DFT results

We ran DFT-r2SCAN on Zr4NS in I41md and found that its Drude plasma frequency is 3.35 eV, its square root of the mean-square Fermi velocity is 3.81 ×10⁵ m/s, its product of resistivity and mean free path is 17.8 ×10⁻¹⁶ Ω m², its minimum unscreened plasma frequency is 2.78 eV, its plasma frequency along the direction where it is highest is 4.27 eV and its ρ × λ (best axis) is 11.3 ×10⁻¹⁶ Ω m².

We ran DFT-r2SCAN on Mn2Pd9Te in P4/mmm and found that its Drude plasma frequency is 3.66 eV, its square root of the mean-square Fermi velocity is 3.30 ×10⁵ m/s, its product of resistivity and mean free path is 14.8 ×10⁻¹⁶ Ω m², its minimum unscreened plasma frequency is 3.37 eV, its plasma frequency along the direction where it is highest is 3.80 eV and its ρ × λ (best axis) is 13.7 ×10⁻¹⁶ Ω m².

We ran DFT-r2SCAN on Ni3PS in P21/m and found that its Drude plasma frequency is 3.48 eV, its square root of the mean-square Fermi velocity is 2.87 ×10⁵ m/s, its product of resistivity and mean free path is 12.4 ×10⁻¹⁶ Ω m², its minimum unscreened plasma frequency is 2.63 eV, its plasma frequency along the direction where it is highest is 4.16 eV and its ρ × λ (best axis) is 9.21 ×10⁻¹⁶ Ω m².

We ran DFT-r2SCAN on Ti4GaSb in P4/mcc and found that its Drude plasma frequency is 2.41 eV, its square root of the mean-square Fermi velocity is 2.72 ×10⁵ m/s, its product of resistivity and mean free path is 24.0 ×10⁻¹⁶ Ω m², its minimum unscreened plasma frequency is 2.28 eV, its plasma frequency along the direction where it is highest is 2.63 eV and its ρ × λ (best axis) is 20.6 ×10⁻¹⁶ Ω m².

When Ga3Ir2Ca2 in C2/m is calculated with DFT-r2SCAN, the Drude plasma frequency is 3.52 eV, the square root of the mean-square Fermi velocity is 4.83 ×10⁵ m/s, the product of resistivity and mean free path is 20.6 ×10⁻¹⁶ Ω m², the minimum unscreened plasma frequency is 2.63 eV, the plasma frequency along the direction where it is highest is 4.32 eV and the ρ × λ (best axis) is 14.6 ×10⁻¹⁶ Ω m².

When InIr2Ti6 in C2/m is calculated with DFT-r2SCAN, the Drude plasma frequency is 2.51 eV, the square root of the mean-square Fermi velocity is 2.41 ×10⁵ m/s, the product of resistivity and mean free path is 19.6 ×10⁻¹⁶ Ω m², the minimum unscreened plasma frequency is 1.86 eV, the plasma frequency along the direction where it is highest is 3.41 eV and the ρ × λ (best axis) is 10.9 ×10⁻¹⁶ Ω m².

We ran DFT-r2SCAN on Al3Cu2Sr2 in C2/m and found that its Drude plasma frequency is 4.23 eV, its square root of the mean-square Fermi velocity is 6.29 ×10⁵ m/s, its product of resistivity and mean free path is 19.1 ×10⁻¹⁶ Ω m², its minimum unscreened plasma frequency is 3.48 eV, its plasma frequency along the direction where it is highest is 4.80 eV and its ρ × λ (best axis) is 15.5 ×10⁻¹⁶ Ω m².

When Sc6GaAs2Se3 in C2/m is calculated with DFT-r2SCAN, the Drude plasma frequency is 3.01 eV, the square root of the mean-square Fermi velocity is 4.89 ×10⁵ m/s, the product of resistivity and mean free path is 28.7 ×10⁻¹⁶ Ω m², the minimum unscreened plasma frequency is 2.74 eV, the plasma frequency along the direction where it is highest is 3.15 eV and the ρ × λ (best axis) is 25.5 ×10⁻¹⁶ Ω m².

When Ca2MgZn6 in P-3m1 is calculated with DFT-r2SCAN, the Drude plasma frequency is 5.57 eV, the square root of the mean-square Fermi velocity is 7.78 ×10⁵ m/s, the product of resistivity and mean free path is 13.2 ×10⁻¹⁶ Ω m², the minimum unscreened plasma frequency is 5.02 eV, the plasma frequency along the direction where it is highest is 5.82 eV and the ρ × λ (best axis) is 12.4 ×10⁻¹⁶ Ω m².

We ran DFT-r2SCAN on Hf2NiIr3Si4 in P-4m2 and found that its Drude plasma frequency is 3.83 eV, its square root of the mean-square Fermi velocity is 4.36 ×10⁵ m/s, its product of resistivity and mean free path is 15.4 ×10⁻¹⁶ Ω m², its minimum unscreened plasma frequency is 3.24 eV, its plasma frequency along the direction where it is highest is 4.10 eV and its ρ × λ (best axis) is 13.7 ×10⁻¹⁶ Ω m².

We ran DFT-r2SCAN on RhNi2Co2 in C2/m and found that its Drude plasma frequency is 5.62 eV, its square root of the mean-square Fermi velocity is 4.35 ×10⁵ m/s, its product of resistivity and mean free path is 8.50 ×10⁻¹⁶ Ω m², its minimum unscreened plasma frequency is 5.49 eV, its plasma frequency along the direction where it is highest is 5.70 eV and its ρ × λ (best axis) is 7.81 ×10⁻¹⁶ Ω m².

We ran DFT-r2SCAN on NbY5N6 in C2/m and found that its Drude plasma frequency is 4.25 eV, its square root of the mean-square Fermi velocity is 6.48 ×10⁵ m/s, its product of resistivity and mean free path is 18.1 ×10⁻¹⁶ Ω m², its minimum unscreened plasma frequency is 4.14 eV, its plasma frequency along the direction where it is highest is 4.32 eV and its ρ × λ (best axis) is 17.1 ×10⁻¹⁶ Ω m².

When Sn3GaNi4Y2 in P-4m2 is calculated with DFT-r2SCAN, the Drude plasma frequency is 4.43 eV, the square root of the mean-square Fermi velocity is 4.90 ×10⁵ m/s, the product of resistivity and mean free path is 12.9 ×10⁻¹⁶ Ω m², the minimum unscreened plasma frequency is 3.39 eV, the plasma frequency along the direction where it is highest is 4.86 eV and the ρ × λ (best axis) is 10.6 ×10⁻¹⁶ Ω m².

When Ru2TaP in Cmcm is calculated with DFT-r2SCAN, the Drude plasma frequency is 2.96 eV, the square root of the mean-square Fermi velocity is 3.63 ×10⁵ m/s, the product of resistivity and mean free path is 22.0 ×10⁻¹⁶ Ω m², the minimum unscreened plasma frequency is 2.34 eV, the plasma frequency along the direction where it is highest is 3.89 eV and the ρ × λ (best axis) is 13.4 ×10⁻¹⁶ Ω m².

When Al4IrBa in Pmma is calculated with DFT-r2SCAN, the Drude plasma frequency is 3.44 eV, the square root of the mean-square Fermi velocity is 5.31 ×10⁵ m/s, the product of resistivity and mean free path is 23.3 ×10⁻¹⁶ Ω m², the minimum unscreened plasma frequency is 2.99 eV, the plasma frequency along the direction where it is highest is 4.03 eV and the ρ × λ (best axis) is 18.2 ×10⁻¹⁶ Ω m².

When Nd2RhSi3 in P6/mmm is calculated with DFT-r2SCAN, the Drude plasma frequency is 2.99 eV, the square root of the mean-square Fermi velocity is 3.95 ×10⁵ m/s, the product of resistivity and mean free path is 24.6 ×10⁻¹⁶ Ω m², the minimum unscreened plasma frequency is 2.96 eV, the plasma frequency along the direction where it is highest is 3.05 eV and the ρ × λ (best axis) is 23.0 ×10⁻¹⁶ Ω m².

When Mg4Ga3 in P63/m is calculated with DFT-r2SCAN, the Drude plasma frequency is 5.91 eV, the square root of the mean-square Fermi velocity is 8.69 ×10⁵ m/s, the product of resistivity and mean free path is 13.2 ×10⁻¹⁶ Ω m², the minimum unscreened plasma frequency is 5.79 eV, the plasma frequency along the direction where it is highest is 6.13 eV and the ρ × λ (best axis) is 11.9 ×10⁻¹⁶ Ω m².

When Ga5InLa12 in Immm is calculated with DFT-r2SCAN, the Drude plasma frequency is 1.21 eV, the square root of the mean-square Fermi velocity is 1.45 ×10⁵ m/s, the product of resistivity and mean free path is 55.7 ×10⁻¹⁶ Ω m², the minimum unscreened plasma frequency is 1.05 eV, the plasma frequency along the direction where it is highest is 1.29 eV and the ρ × λ (best axis) is 48.8 ×10⁻¹⁶ Ω m².

We ran DFT-r2SCAN on MgPd3P in P21/c and found that its Drude plasma frequency is 2.74 eV, its square root of the mean-square Fermi velocity is 3.20 ×10⁵ m/s, its product of resistivity and mean free path is 22.5 ×10⁻¹⁶ Ω m², its minimum unscreened plasma frequency is 2.26 eV, its plasma frequency along the direction where it is highest is 3.19 eV and its ρ × λ (best axis) is 17.0 ×10⁻¹⁶ Ω m².

When AlZnCuNi in F-43m is calculated with DFT-r2SCAN, the Drude plasma frequency is 8.06 eV, the square root of the mean-square Fermi velocity is 9.77 ×10⁵ m/s and the product of resistivity and mean free path is 7.44 ×10⁻¹⁶ Ω m².

When SmCuSn in P63mc is calculated with DFT-r2SCAN, the Drude plasma frequency is 1.82 eV, the square root of the mean-square Fermi velocity is 4.75 ×10⁵ m/s, the product of resistivity and mean free path is 82.2 ×10⁻¹⁶ Ω m², the minimum unscreened plasma frequency is 1.18 eV, the plasma frequency along the direction where it is highest is 2.07 eV and the ρ × λ (best axis) is 66.9 ×10⁻¹⁶ Ω m².

We ran DFT-r2SCAN on Sn2Ga3PtY3 in P-62m and found that its Drude plasma frequency is 3.61 eV, its square root of the mean-square Fermi velocity is 5.12 ×10⁵ m/s, its product of resistivity and mean free path is 20.6 ×10⁻¹⁶ Ω m², its minimum unscreened plasma frequency is 3.45 eV, its plasma frequency along the direction where it is highest is 3.68 eV and its ρ × λ (best axis) is 20.1 ×10⁻¹⁶ Ω m².

We ran DFT-r2SCAN on ZnPd2Ca8 in Cm and found that its Drude plasma frequency is 2.32 eV, its square root of the mean-square Fermi velocity is 3.02 ×10⁵ m/s, its product of resistivity and mean free path is 30.1 ×10⁻¹⁶ Ω m², its minimum unscreened plasma frequency is 2.16 eV, its plasma frequency along the direction where it is highest is 2.48 eV and its ρ × λ (best axis) is 26.9 ×10⁻¹⁶ Ω m².

We ran r²SCAN+rVV10 on Ca6CuN in C2/m and found that its Drude plasma frequency is 2.82 eV, its square root of the mean-square Fermi velocity is 3.84 ×10⁵ m/s, its product of resistivity and mean free path is 25.5 ×10⁻¹⁶ Ω m², its minimum unscreened plasma frequency is 2.63 eV, its plasma frequency along the direction where it is highest is 2.99 eV and its ρ × λ (best axis) is 22.4 ×10⁻¹⁶ Ω m².

We ran DFT-r2SCAN on ordered TiTa2.5Nb0.5 in I4/mmm and found that its Drude plasma frequency is 5.89 eV, its square root of the mean-square Fermi velocity is 4.13 ×10⁵ m/s, its product of resistivity and mean free path is 6.31 ×10⁻¹⁶ Ω m², its minimum unscreened plasma frequency is 5.80 eV, its plasma frequency along the direction where it is highest is 6.05 eV and its ρ × λ (best axis) is 6.18 ×10⁻¹⁶ Ω m².

When In2Ir in Fddd is calculated with DFT-r2SCAN, the Drude plasma frequency is 4.60 eV, the square root of the mean-square Fermi velocity is 5.86 ×10⁵ m/s, the product of resistivity and mean free path is 14.4 ×10⁻¹⁶ Ω m², the minimum unscreened plasma frequency is 4.30 eV, the plasma frequency along the direction where it is highest is 5.08 eV and the ρ × λ (best axis) is 12.3 ×10⁻¹⁶ Ω m².

We ran DFT-r2SCAN on Ru2HfSb in P4/mmm and found that its Drude plasma frequency is 3.78 eV, its square root of the mean-square Fermi velocity is 5.03 ×10⁵ m/s, its product of resistivity and mean free path is 19.8 ×10⁻¹⁶ Ω m², its minimum unscreened plasma frequency is 2.75 eV, its plasma frequency along the direction where it is highest is 5.27 eV and its ρ × λ (best axis) is 10.2 ×10⁻¹⁶ Ω m².

When CsLuAgTe3 in Cmcm is calculated with r²SCAN+rVV10, the Drude plasma frequency is 2.16 eV, the square root of the mean-square Fermi velocity is 4.22 ×10⁵ m/s, the product of resistivity and mean free path is 50.0 ×10⁻¹⁶ Ω m², the minimum unscreened plasma frequency is 0.26 eV, the plasma frequency along the direction where it is highest is 2.83 eV and the ρ × λ (best axis) is 27.5 ×10⁻¹⁶ Ω m².

When Pt3NiCa2Sb4 in P-4m2 is calculated with DFT-r2SCAN, the Drude plasma frequency is 3.95 eV, the square root of the mean-square Fermi velocity is 5.37 ×10⁵ m/s, the product of resistivity and mean free path is 18.5 ×10⁻¹⁶ Ω m², the minimum unscreened plasma frequency is 3.49 eV, the plasma frequency along the direction where it is highest is 4.16 eV and the ρ × λ (best axis) is 16.2 ×10⁻¹⁶ Ω m².

We ran r²SCAN+rVV10 on Sr3YSe4 in Cmmm and found that its Drude plasma frequency is 3.24 eV, its square root of the mean-square Fermi velocity is 6.67 ×10⁵ m/s, its product of resistivity and mean free path is 31.6 ×10⁻¹⁶ Ω m², its minimum unscreened plasma frequency is 3.04 eV, its plasma frequency along the direction where it is highest is 3.45 eV and its ρ × λ (best axis) is 28.7 ×10⁻¹⁶ Ω m².

When Co2UGe2 in C2/m is calculated with DFT-r2SCAN, the Drude plasma frequency is 1.66 eV, the square root of the mean-square Fermi velocity is 1.51 ×10⁵ m/s, the product of resistivity and mean free path is 30.9 ×10⁻¹⁶ Ω m², the minimum unscreened plasma frequency is 1.34 eV, the plasma frequency along the direction where it is highest is 1.87 eV and the ρ × λ (best axis) is 26.7 ×10⁻¹⁶ Ω m².

We ran DFT-r2SCAN on SnAl2SrSi in P3m1 and found that its Drude plasma frequency is 2.00 eV, its square root of the mean-square Fermi velocity is 5.00 ×10⁵ m/s, its product of resistivity and mean free path is 64.7 ×10⁻¹⁶ Ω m², its minimum unscreened plasma frequency is 1.12 eV, its plasma frequency along the direction where it is highest is 2.32 eV and its ρ × λ (best axis) is 50.3 ×10⁻¹⁶ Ω m².